trigonal Mo10Si6C (space group #162) was studied in DFT-PBEsol, where its unit cell volume (17 atoms) equals 231.0 Å³.
Within DFT-PBEsol, monoclinic CdSnSTe (space group #8) is found to have a unit cell volume of 801.6 Å³, a number of atoms in the cell of 32 and a volume per atom of 25.05 Å³.
monoclinic BaSrY2F10 (space group #12) was studied in hybrid DFT (HSE06), where its unit cell volume equals 577.7 Å³ and its number of formula units Z equals 2.
Na4MgFe2As4 (space group I-42m) was studied in r²SCAN+rVV10, where its unit cell volume equals 464.9 Å³ and its number of formula units Z equals 2.